First-principles data

Crystal & Space group & System & Functional & E_vac − E_CBM [eV] \\
\hline
RuAsSe(001) surface & P2₁/c & 5.7 Å thick & TASK & 4.8 \\